First-principles data

r2SCAN+rVV10 predicts that Ba2BiAs2 (space group Immm) has a mean interband ε2 from 800 to 2500 nm of 12. r2SCAN gives LaRuSiN (space group P4/nmm) a mean interband ε2 from 800 to 2500 nm of 23. r2SCAN predicts that SrCu2Ge2 (space group I4/mmm, #139) has a mean interband ε2 from 800 to 2500 nm of 11. r2SCAN gives TiCuSiP (space group P4/nmm, #129) a mean interband ε2 from 800 to 2500 nm of 31. r2SCAN+rVV10 predicts that CsEuS2 (space group R-3m) has a mean interband ε2 from 800 to 2500 nm of 2.4. r2SCAN gives Zr4Rh5Ir (space group C2/m) a mean interband ε2 from 800 to 2500 nm of 42. r2SCAN gives Zr4Ag3Au (space group P4mm, #99) a mean interband ε2 from 800 to 2500 nm of 19. r2SCAN gives YNiRu2B (space group P4/mmm) a mean interband ε2 from 800 to 2500 nm of 27. r2SCAN gives Y6Ge2TeS3 (space group C2/m, #12) a mean interband ε2 from 800 to 2500 nm of 8.3. r2SCAN+rVV10 predicts that TiTeSe (space group C2/m, #12) has a mean interband ε2 from 800 to 2500 nm of 22. r2SCAN gives LaYCu4Sn4 (space group P4mm) a mean interband ε2 from 800 to 2500 nm of 27. r2SCAN gives HfZr2As3 (space group Immm, #71) a mean interband ε2 from 800 to 2500 nm of 18. r2SCAN predicts that Mg4PtSi2 (space group R-3m, #166) has a mean interband ε2 from 800 to 2500 nm of 16. r2SCAN predicts that Zr2Pt3CuSi4 (space group P-4m2, #115) has a mean interband ε2 from 800 to 2500 nm of 28. r2SCAN predicts that La2Ru2Sn (space group C2/c, #15) has a mean interband ε2 from 800 to 2500 nm of 36. r2SCAN gives Sr2Ca3Si7 (space group P-62m, #189) a mean interband ε2 from 800 to 2500 nm of 15. r2SCAN predicts that SrRhIrAs2 (space group I-4m2, #119) has a mean interband ε2 from 800 to 2500 nm of 16. r2SCAN predicts that ScAl3 (scandium trialuminide) (space group P63/mmc, #194) has a mean interband ε2 from 800 to 2500 nm of 43. r2SCAN gives SrPd4Ge (space group C2/m, #12) a mean interband ε2 from 800 to 2500 nm of 35. r2SCAN predicts that Hf3Ni4Si2 (space group P-62m) has a mean interband ε2 from 800 to 2500 nm of 25. r2SCAN predicts that CrCuAl2 (space group P4/mmm, #123) has a mean interband ε2 from 800 to 2500 nm of 30. r2SCAN predicts that TaRuPd2 (space group P4/mmm, #123) has a mean interband ε2 from 800 to 2500 nm of 33. r2SCAN gives Sc2CuSb (space group Amm2, #38) a mean interband ε2 from 800 to 2500 nm of 18. r2SCAN gives Hf2Ga3 (space group P4/m) a mean interband ε2 from 800 to 2500 nm of 36.